Calculated properties

| compound | symmetry | case | method | dopant donor level below the conduction-band bottom [eV] | defect's deepest level, from the nearer band edge [eV] |
|---|---|---|---|---|---|
| Na2Sc2Si3O10 | P-1 | F incorporated on the O sublattice | r2SCAN, against HSE06's band edges | 1.39 | 1.39 |